Q: What does r2SCAN meta-GGA give for Nb3TiSi2Sn2 (space group P-6m2)?
A: The unit cell volume is 304.8 Å³ and the number of formula units Z is 2.

Task: estimate the optB88-vdW result for B2 CdSc (space group Pm-3m).
Answer: unit cell volume (2 atoms) 43.56 Å³

Task: estimate the r2SCAN meta-GGA result for Al5InAs2Sb4 (space group P3m1).
Answer: unit cell volume (Z = 1) 338.3 Å³

Task: estimate the r2SCAN meta-GGA result for WMo3O12 (space group Cm).
Answer: unit cell volume 451.0 Å³ and number of formula units Z 2

Q: What does optB88-vdW give for NbWS2Se2 (space group P3m1)?
A: The unit cell volume (6 atoms) is 124.3 Å³.

Task: estimate the DFT (PBEsol) result for SbNO (space group I212121).
Answer: unit cell volume (Z = 4) 238.8 Å³ and volume per atom 19.90 Å³

Q: What does rev-vdW-DF2 give for HfTi2Te4Se2 (space group C2/c)?
A: The unit cell volume is 940.8 Å³ and the number of formula units Z is 4.

Q: What does DFT (PBEsol) give for Ta2MoCo9 (space group P-3m1)?
A: The unit cell volume is 136.8 Å³ and the number of atoms in the cell is 12.

Q: What does r2SCAN+U+rVV10 give for VFe2Cl8 (space group C2/m)?
A: The unit cell volume (22 atoms) is 547.1 Å³.

Task: estimate the r2SCAN+rVV10 result for CsCaICl2 (space group I4/mcm).
Answer: unit cell volume (Z = 4) 702.6 Å³

Q: What does PET-OMat-S+D3(BJ) (machine-learned potential) give for SbAsTe3 (space group P1)?
A: The unit cell volume is 614.6 Å³, the number of formula units Z is 4 and the volume per atom is 30.73 Å³.

Q: What does HSE06 hybrid DFT give for BiK3F6 (space group R3)?
A: The unit cell volume (hexagonal axes) is 612.9 Å³ and the number of formula units Z is 3.

Task: estimate the HSE06 hybrid DFT result for Au4HfSi (space group Cmmm).
Answer: unit cell volume (Z = 2) 213.3 Å³

Task: estimate the HSE06 hybrid DFT result for Hg2OTe (space group I-42d).
Answer: unit cell volume (16 atoms) 397.4 Å³

Q: What does r2SCAN meta-GGA give for CoNi2 (space group Cmcm)?
A: The unit cell volume (12 atoms) is 127.1 Å³.

Q: What does r2SCAN+rVV10 give for CdPrPSe (space group P3m1)?
A: The unit cell volume is 108.2 Å³, the number of atoms in the cell is 4 and the volume per atom is 27.05 Å³.